crystal	space group	method	remark	result
tetragonal Sr2FeGaAsO3	P4/nmm	PBEsol	-	unit cell volume (Z = 2) 234.7 Å³
Ni2GeO4	Fd-3m	mBEEF	-	unit cell volume 559.0 Å³; number of atoms in the cell 56
hcp FeH	P63/mmc	r2SCAN	-	unit cell volume (Z = 2) 27.24 Å³
hexagonal SrAlGe	P-6m2	r2SCAN	-	unit cell volume (3 atoms) 76.38 Å³; volume per atom 25.46 Å³
monoclinic MnRuBi2P2	Pm	r2SCAN	-	unit cell volume (Z = 1) 121.4 Å³
tetragonal LiSr2AuO4	P4/mmm	SevenNet-0 (machine-learned potential)	-	unit cell volume 115.4 Å³; number of atoms in the cell 8; volume per atom 14.43 Å³
trigonal Mg2ZnS3	P-3m1	PBE	-	unit cell volume 104.7 Å³; number of formula units Z 1; volume per atom 17.45 Å³
rhombohedral KPd2O3	R-3m	HSE06	-	unit cell volume (hexagonal axes) 595.1 Å³; number of atoms in the cell 36
tetragonal Sc2NpO6	P4_2/mnm	r2SCAN+U	-	unit cell volume 229.7 Å³; number of atoms in the cell 18
orthorhombic CaMg4Ir	Pmma	r2SCAN	-	unit cell volume (12 atoms) 277.1 Å³
Y4SnAsSe2	P2/m	r2SCAN+rVV10	-	unit cell volume 204.6 Å³; number of atoms in the cell 8
La2Pt2SbAs	C2/m	HSE06	-	unit cell volume (24 atoms) 571.0 Å³; volume per atom 23.79 Å³
La4Ge2Bi	I-42d	r2SCAN	-	unit cell volume 877.5 Å³; number of atoms in the cell 28
Ca2MgN2	I4/mmm	PBE	-	unit cell volume (Z = 2) 171.9 Å³; volume per atom 17.19 Å³
orthorhombic Zr11Ni4Au9	Cmmm	r2SCAN	-	unit cell volume (Z = 2) 880.8 Å³
trigonal ZnGaAlAs2S	P3m1	r2SCAN	-	unit cell volume 131.1 Å³; number of formula units Z 1
double perovskite Ba2MgMoO6	-	r2SCAN	-	unit cell volume (Z = 4) 531.2 Å³
GdAg2Hg4	I4/mmm	r2SCAN	-	unit cell volume 302.5 Å³; number of atoms in the cell 14
rhombohedral SnHgS2	R3m	PET-MAD-S 1.6 (machine-learned potential)	-	unit cell volume (hexagonal axes, 12 atoms) 319.5 Å³
rhombohedral B4P3As	R3m	PET-OMat-S+D3(BJ) (machine-learned potential)	-	unit cell volume (hexagonal axes, Z = 3) 286.6 Å³
ZrSnSe4	P-3m1	r2SCAN	-	unit cell volume 164.0 Å³; number of atoms in the cell 6; volume per atom 27.33 Å³
hexagonal NbC2 (niobium dicarbide)	P6/mmm	PET-MAD-S 1.6 (machine-learned potential)	doubtful: it relaxed to a cell whose proportions differ from the given one's by over 8%	unit cell volume (3 atoms) 25.84 Å³
sulvanite Cu3VS4	-	r2SCAN	-	unit cell volume 155.3 Å³; number of atoms in the cell 8; volume per atom 19.42 Å³
CuSbS2	C2/m	PBE	-	unit cell volume 349.9 Å³; number of atoms in the cell 16